First-principles data

GaB₃N₂As₂ (space group R3m, #160) / GFN1-xTB (tight binding) / volume of the unit cell (hexagonal axes) 270.5 Å³ / number of formula units Z 3
Cu₂Ge (space group Fm3̄m, #225) / WC / volume of the unit cell 178.1 Å³ / number of formula units Z 4
Li₃₁Cu(CN₂)₁₆ (space group I4̄2m, #121) / r²SCAN / unit cell volume (Z = 2) 1864 Å³
MoSeTe (space group R3m) / LDA / cell volume V (hexagonal axes, Z = 3) 199.2 Å³ / volume per atom 22.13 Å³
YRh₂GeP (space group I4mm, #107) / HSE06 / cell volume 161.5 Å³ / number of atoms in the cell 10
Mo₃WS₄Se₄ (space group R3m, #160) / MACE-MPA-0+D3(BJ) (machine-learned potential) / unit cell volume (hexagonal axes) 674.3 Å³ / number of atoms in the cell 36
CsAuO (space group Cmcm) / GGA-PBE / unit cell volume 394.8 Å³ / number of atoms in the cell 12
Ti6ZnSn (space group P-6m2) / GGA-PBEsol / conventional cell volume 132.2 Å³ / number of formula units Z 1
CdSb₇As (space group Cm, #8) / r²SCAN+rVV10 / conventional cell volume 523.6 Å³ / number of formula units Z 2
HoIn₃ (space group Pm3̄m, #221) / r²SCAN / volume of the unit cell 96.64 Å³ / number of formula units Z 1 / volume per atom 24.16 Å³
CoPbH₃ (space group Cmcm, #63) / LDA / cell volume V (Z = 4) 205.8 Å³
C15 PrPt₂ / SCAN / unit cell volume 459.6 Å³ / number of formula units Z 8
cerium nitride (space group Fm3̄m, #225) / r²SCAN / volume of the conventional unit cell 127.9 Å³ / number of atoms in the cell 8
TiPdGe (space group P6̄2m, #189) / MS2 / unit cell volume (Z = 3) 138.1 Å³
SbP3 (space group R3) / GGA-PBEsol / unit-cell volume (hexagonal axes, Z = 3) 259.2 Å³
La₈NSe₄S₃ (space group R3̄m, #166) / r²SCAN+rVV10 / cell volume (hexagonal axes) 1239 Å³ / number of formula units Z 3 / volume per atom 25.82 Å³
Ag₄CuI₄Br (space group I4, #79) / r²SCAN+rVV10 / unit-cell volume 524.8 Å³ / number of formula units Z 2 / volume per atom 26.24 Å³
Rb₃KBe₂Pb₂ (space group Pm, #6) / GGA-PBEsol / cell volume V 284.4 Å³ / number of formula units Z 1
La₂SF₄ (space group P4₂/mnm, #136) / r²SCAN / conventional cell volume (Z = 2) 223.7 Å³
Mo₄Ni₅Si₃ (space group P2/m, #10) / r²SCAN / unit cell volume 144.8 Å³ / number of atoms in the cell 12
GeSiO₄ (space group C2, #5) / r²SCAN / unit cell volume 399.2 Å³ / number of formula units Z 4 / volume per atom 16.63 Å³
CsKAu₂ (space group P4/mmm, #123) / MS2 / volume of the unit cell (4 atoms) 139.1 Å³ / volume per atom 34.78 Å³
niobium disulfide (space group P1, #1) / r²SCAN+rVV10 / conventional cell volume (Z = 3) 178.7 Å³ / volume per atom 19.85 Å³
cubic BaPbO3 (space group Pm-3m) / MACE-MPA-0 (machine-learned potential) / volume of the unit cell 82.39 Å³ / number of formula units Z 1